Computed values

Within DFT (r2SCAN), tetragonal AlAu₄Mg₃ [P4/mmm] is found to have a formation energy relative to the convex hull of 17 meV/atom, an E_coh of 3.36 eV atom⁻¹, a density of states at the Fermi level of 0.26 per eV per atom, a bare electronic specific heat coefficient γ of 4.88 mJ/(mol K²), a volumetric mass density of 10.79 g/cm3 and a formation enthalpy with spin-orbit coupling of -0.566 eV atom⁻¹.
Within DFT (r2SCAN), D0a Cu₃Ti is found to have a vibrational entropy S_vib at T = 50 K of 8.0 J/(mol K), a vibrational entropy S_vib at T = 100 K of 36.0 J/(mol K), a vibrational entropy S_vib at T = 200 K of 87.6 J/(mol K), a vibrational entropy S_vib at T = 298 K of 123.6 J/(mol K), a vibrational entropy S_vib at T = 600 K of 190.8 J/(mol K) and a vibrational entropy S_vib at T = 1000 K of 241.2 J/(mol K).